First-principles data

| Formula | Space group | Method | Remark | Result |
|---|---|---|---|---|
| AsSnTe$_{3}$ | #11 | rev-vdW-DF2 | - | conventional cell volume 311.3 Å³; number of atoms in the cell 10 |
| Cu$_{2}$GeSe$_{2}$Te$_{2}$Zn | #5 | r2SCAN+rVV10 | - | conventional cell volume (Z = 2) 384.2 Å³ |
| V6GaSn | Pm-3 | DFT (PBE) | - | conventional cell volume 116.2 Å³; number of atoms in the cell 8 |
| AlInN$_{4}$ScY | #8 | DFT (PBEsol) | - | conventional cell volume (Z = 2) 186.0 Å³ |
| TaMoSe3Te | P3m1 | rev-vdW-DF2 | - | conventional cell volume (6 atoms) 134.9 Å³; volume per atom 22.48 Å³ |
| double perovskite Ca$_{2}$InNbO$_{6}$ | - | revPBE | - | conventional cell volume (Z = 2) 261.8 Å³ |
| BaCu$_{4}$P$_{2}$ | #166 | TM | - | conventional cell volume (hexagonal axes, Z = 3) 338.2 Å³; volume per atom 16.10 Å³ |
| CSi | #187 | DFT (PBEsol) | - | conventional cell volume 17.94 Å³; number of formula units Z 1; volume per atom 8.969 Å³ |
| Ag$_{2}$GeHgSSe$_{3}$ | #8 | PET-OMAD-S+D3(BJ) (machine-learned potential) | - | conventional cell volume 381.3 Å³; number of formula units Z 2 |
| HfRh$_{6}$Ta | #123 | DFT (PBEsol) | - | conventional cell volume (Z = 1) 115.9 Å³; volume per atom 14.48 Å³ |
| CdI2-type HfSe$_{2}$ | - | r2SCAN+D3(BJ) | - | conventional cell volume 75.25 Å³; number of atoms in the cell 3 |
| Ti3Sn | Cmcm | r2SCAN+SOC | - | conventional cell volume (16 atoms) 284.7 Å³ |
| ordered Cs$_{0.5}$Na$_{0.5}$AgTe | #164 | SevenNet-0+D3(BJ) (machine-learned potential) | - | conventional cell volume (6 atoms) 179.7 Å³ |
| CsO$_{4}$Re | #62 | r2SCAN+rVV10 | - | conventional cell volume 464.4 Å³; number of atoms in the cell 24 |
| OZn | #160 | PET-OMat-S (machine-learned potential) | - | conventional cell volume (hexagonal axes, Z = 9) 223.3 Å³ |
| Ga$_{2}$Mn$_{2}$Sn | #164 | MACE-MPA-0 (machine-learned potential) | - | conventional cell volume (Z = 1) 86.36 Å³ |
| galena (PbS) | - | r2SCAN meta-GGA | - | conventional cell volume (Z = 4) 211.4 Å³; volume per atom 26.42 Å³ |
| As$_{2}$GePb | #122 | mBEEF | doubtful: it relaxed to a cell whose proportions differ from the given one's by over 8% | conventional cell volume 438.5 Å³; number of formula units Z 4 |
| hexagonal Li$_{3}$P | - | DFT (PBEsol) | - | conventional cell volume (Z = 2) 114.8 Å³ |
| BiAlTe3 | R3m | r2SCAN+rVV10 | - | conventional cell volume (hexagonal axes) 512.0 Å³; number of formula units Z 3 |
| Mo2TaNbAs6 | Cm | MACE-MPA-0 (machine-learned potential) | - | conventional cell volume 365.7 Å³; number of atoms in the cell 20 |
| SiSI2 | C2/m | rVV10 | - | conventional cell volume (Z = 4) 518.7 Å³ |
| NiTi$_{2}$ | #227 | r2SCAN meta-GGA | - | conventional cell volume (Z = 32) 1420 Å³ |
| Bi2SbSe3 | P-3m1 | r2SCAN+D4 | - | conventional cell volume (Z = 2) 358.2 Å³; volume per atom 29.85 Å³ |
| NTiVZr | #187 | r2SCAN meta-GGA | - | conventional cell volume 114.4 Å³; number of formula units Z 2 |
| BaInRh$_{2}$ | #166 | rev-vdW-DF2 | - | conventional cell volume (hexagonal axes, Z = 3) 306.9 Å³ |
| zinc-blende GaN | - | DFT (PBE) | - | conventional cell volume 94.15 Å³; number of atoms in the cell 8; volume per atom 11.77 Å³ |
| Al$_{3}$As$_{2}$Sb | #119 | AM05 | - | conventional cell volume 300.6 Å³; number of atoms in the cell 12 |
| Sc8Pd4AgHgIn2 | P2/m | r2SCAN meta-GGA | - | conventional cell volume 315.9 Å³; number of atoms in the cell 16; volume per atom 19.75 Å³ |
| BeHgGeTe4 | I-4 | DFT (PBEsol) | - | conventional cell volume (14 atoms) 409.9 Å³ |
| Mo$_{3}$O$_{6}$V | #146 | r2SCAN+U | - | conventional cell volume (hexagonal axes, Z = 3) 346.8 Å³ |
| Si-III | - | EDIP (force field) | - | conventional cell volume 299.3 Å³; number of atoms in the cell 16 |